LaYP2 (space group R-3m)
functional: HSE
electronic DOS in a window of about ±0.2 eV centered on the Fermi energy: 0.032 states/eV per atom

PbSnSeTe (space group R-3m), P substituting for Te (next to 6 Sn), 1 in 8
functional: r²SCAN
remark: doubtful: the cells may differ in a second way, such as a distortion that only some of them made, so their differences needn't come from the stated change
length of lattice vector a: 4.431 Å
c-axis lattice parameter: 43.15 Å
mean dopant–neighbour distance over the 6 closest atoms: 2.936 Å
change in average atomic volume: -1.506 %

Na4Sn2Sb2IBr (space group R3m), temperature: 600, bands: hse06, carriers: electrons, doping: 19
functional: perturbation theory (r2SCAN)
electronic dielectric constant supplied to AMSET: 7.9

Sr4BiAsO (space group I4mm)
functional: r2SCAN+rVV10
mean Bader effective charge QB of Sr: 1.41 e
mean Bader effective charge QB of Bi: -2.04 e
mean Bader effective charge QB of As: -2.07 e
mean Bader effective charge QB of O: -1.54 e

Rb2Pt3S4 (space group Fmmm), under biaxial strain of -1% in the (001) plane
functional: r²SCAN
mh* (harmonic average over directions): 1.057 m0

IrSe2 (space group Pnma)
functional: r2SCAN shifted to the HSE06 gap
static refractive index n(0): 4.04
high-frequency relative permittivity: 16.3
RI at 589 nm: 5.08
Δn (long-wavelength limit): 0.360
optical birefringence at 589 nm: 0.558
direct absorption onset at α = 1 μm⁻¹: 1.11 eV

Mg6RuZn12 (space group R-3)
functional: r²SCAN
plasma frequency: 4.60 eV
root mean square (RMS) electron velocity on the Fermi surface: 6.85 ×10⁵ m/s
λ × ρ0: 17.2 ×10⁻¹⁶ Ω m²
ωp,min: 4.06 eV
largest intraband plasma frequency: 4.85 eV
resistivity–mean free path product along the best axis: 15.7 ×10⁻¹⁶ Ω m²

Pd2ZrAl (space group R-3m)
functional: r²SCAN
magnitude of the Zr quadrupole coupling constant: 17.4 MHz
highest nuclear quadrupole resonance frequency of zirconium: 5.21 MHz
zz component of the Al electric-field-gradient tensor in its principal axis system: 1.80 ×10²¹ V/m²
Al-site field-gradient asymmetry parameter: 0.00
magnitude of the Al quadrupole coupling constant: 6.37 MHz
highest nuclear quadrupole resonance frequency of aluminum: 1.91 MHz